Simulation summary

| Crystal | Space group | Functional | Mixing energy relative to TaRh2Al and TaPd2Al in the P4/mmm structure [meV atom⁻¹] |
|---|---|---|---|
| tetragonal Al2Rh3PdTa2 | I4mm | RPA@r2SCAN | -16.59 |